formula & symmetry & functional & E(VB) − E(VB−1) [eV] \\
\hline
Cd$_2$Cs$_3$Br$_3$Cl$_4$ & Immm, No. 71 & r2SCAN+rVV10 & 0.00 \\
Na$_3$GaS$_3$O$_{12}$ & R-3, No. 148 & r2SCAN & 0.00 \\
CdK$_2$BrCl$_3$ & Immm, No. 71 & r2SCAN+rVV10 & 0.15 \\
ScBaNaSi$_2$O$_7$ & P2$_1$/m, No. 11 & r2SCAN & 0.01 \\
Li$_2$SO$_4$·H$_2$O & P2$_1$, No. 4 & r2SCAN & 0.00 \\
Mg$_2$Ge$_2$As$_3$P & C2, No. 5 & r2SCAN & 0.15 \\
PtNiTi$_2$Ge$_2$ & Pm, No. 6 & r2SCAN & 0.01 \\
C7H8N2O3S & P-1 & r2SCAN+rVV10 & 0.34 \\
Na2CdGeF8 & Cmmm & r2SCAN & 0.34 \\
C$_7$H$_5$F$_2$NO$_2$ & P2$_1$2$_1$2$_1$, No. 19 & r2SCAN+rVV10 & 0.00 \\
Cd$_3$LiCsO$_4$ & Cm, No. 8 & r2SCAN & 0.00 \\
CeTl$_2$S$_2$Br$_2$ & I4/mmm, No. 139 & r2SCAN+rVV10 & 0.66 \\
Li$_2$SbAsS$_4$ & Imma, No. 74 & r2SCAN & 0.13 \\
indium(III) selenide (In$_2$Se$_3$) & R-3, No. 148 & r2SCAN+rVV10 & 0.13 \\
NbNaRb$_2$Te$_4$ & I-42m, No. 121 & r2SCAN+rVV10 & 0.00 \\
AuRbSe$_2$ & P4/mbm, No. 127 & r2SCAN+rVV10 & 0.24 \\
SnTiY$_2$O$_7$ & Imma, No. 74 & r2SCAN & 0.00 \\
Ag$_3$IO$_6$ & C2/m, No. 12 & r2SCAN & 0.16 \\
InKI$_2$ & P4/mmm, No. 123 & r2SCAN+rVV10 & 2.20 \\
HoAl3Cl12 & P3112 & r2SCAN+rVV10 & 0.00 \\
CeSr$_6$O$_8$ & Fm-3m, No. 225 & r2SCAN & 0.00 \\
RbSbSeS & P-1 & r2SCAN+rVV10 & 0.23 \\
TlAs$_4$O$_6$Br & P6/mmm, No. 191 & r2SCAN+rVV10 & 0.54 \\
C$_5$H$_{11}$NO$_5$S & P-1, No. 2 & r2SCAN+rVV10 & 0.01 \\